Computed values

monoclinic Y$_6$ScGaN$_8$ (space group P2/m); revTPSS; harmonic average of the effective mass of holes over crystal directions 0.382 m_e; median optical transition energy 3.723 eV
La2Pd4ZnSi3 (space group P-4m2); r2SCAN meta-GGA; N_5d(E$_F$) of La in states/(eV·La atom) 0.74; N_4f(E$_F$) of La in states/(eV·La atom) 0.079; N_4d(E$_F$) of Pd in states/(eV·Pd atom) 0.24; N_3d(E$_F$) of Zn in states/(eV·Zn atom) 0.010; N_3p(E$_F$) of Si in states/(eV·Si atom) 0.50
tetragonal GeSi$_3$ (space group I$\bar{4}$2d), uniaxial [100] strain of -3%; DFT-LDA; frequency of the lowest Γ-point optical mode (negative values denote imaginary frequencies) 112.1 cm^-1
WSSe/HfS$_2$ vdW heterojunction; r²SCAN+rVV10 with HSE06 band edges; conduction band offset (WSSe relative to HfS$_2$) 1.52 eV
orthorhombic Bi$_2$O$_2$S (space group Pnnm), electrons as charge carriers; r²SCAN with spin–orbit coupling (remark: The undoped crystal's own electrons and holes change the coefficient by 10 μV/K or more up to 10¹⁸ per cm³ at 900 K, and the second set's often at heavier doping and lower temperature too. Those values hang on the gap, and on giving electrons and holes the same relaxation time. r2SCAN usually makes a gap too narrow. HSE06 gives these bands a gap of 1.25 eV); Seebeck coefficient (1e+18 cm⁻³ doping, 600 K) -408 uV/K; Seebeck coefficient (1e+19 cm⁻³ doping, 600 K) -219 uV/K; Seebeck coefficient (1e+20 cm⁻³ doping, 600 K) -82 uV/K
hexagonal BaCdOS (space group P6$_3$mc); r²SCAN+D3(BJ) (remark: doubtful); harmonic average of the effective mass of holes over crystal directions 0.681 m_e
orthorhombic BaSr$_4$U$_3$O$_{14}$ (space group Cmce); r²SCAN shifted to the HSE06 gap; energy at which direct absorption first reaches 1 per micrometre 4.40 eV; computed absorption onset relative to the band gap 0.42 eV; energy at which direct absorption first reaches 10 per micrometre 4.90 eV; α$_{direct}$ at λ = 589 nm 0.00 per μm; η$_{max}$ of an ideal 0.5 μm thick solar cell (direct transitions only) 0.0 %
K$_2$MgH$_4$(001) grown on CaHI(001); r²SCAN+rVV10; ideal work of separation (W$_{sep}$) 0.18 J/m^2; shortest interfacial contact distance 3.84 Å; interfacial dipole -0.03 eV